TlTaO3 in R3m; r2SCAN; volume: 13 Å³/atom